Calculated properties

When tetragonal TiNb₂NiCu₆ (P4mm) is calculated with DFT (LDA), the unit cell volume is 126.5 Å³, the number of formula units Z is 1 and the volume per atom is 12.65 Å³. When cubic Nb₃Re (Fm-3m) is calculated with DFT-r2SCAN, the unit cell volume (16 atoms) is 270.6 Å³ and the volume per atom is 16.91 Å³. We ran rev-vdW-DF2 on orthorhombic Ca₃W₂O₃N₄ (Cmc2₁) and found that its unit cell volume (48 atoms) is 614.9 Å³ and its volume per atom is 12.81 Å³. We ran r2SCAN+D3(BJ) on gamma-GaSe (R3m) and found that its unit cell volume (hexagonal axes, 12 atoms) is 294.1 Å³. When tetragonal Ba₂ScNbO₆ (P4/mmm) is calculated with DFT-PBEsol, the unit cell volume is 138.4 Å³, the number of formula units Z is 1 and the volume per atom is 13.84 Å³. We ran PBE+U on Na4CoP2O8 (P-1) and found that its unit cell volume is 185.5 Å³ and its number of formula units Z is 1. When triclinic K₃LuBrCl₅ (P1) is calculated with PET-MAD-S 1.6 (machine-learned potential), the unit cell volume is 326.4 Å³ and the number of atoms in the cell is 10. We ran PET-MAD-S 1.6 (machine-learned potential) on CsPbBr2I (Pmmm) and found that its unit cell volume (Z = 2) is 447.0 Å³ and its volume per atom is 44.70 Å³. When CaMn2Sb2 (P-3m1) is calculated with DFT-r2SCAN (remark: not the ground state; doubtful: it relaxed to a cell whose proportions differ from the given one's by over 8%), the unit cell volume (Z = 1) is 136.2 Å³ and the volume per atom is 27.25 Å³. We ran DFT-r2SCAN on tetragonal YOF (P4/nmm) and found that its unit cell volume is 82.14 Å³, its number of formula units Z is 2 and its volume per atom is 13.69 Å³. When orthorhombic Hg₆SeTe₅ (Pmm2) is calculated with Stillinger-Weber (force field), the unit cell volume is 392.5 Å³ and the number of atoms in the cell is 12. When orthorhombic MoSe₃ (Pnma) is calculated with r2SCAN+rVV10, the unit cell volume is 422.5 Å³ and the number of atoms in the cell is 16.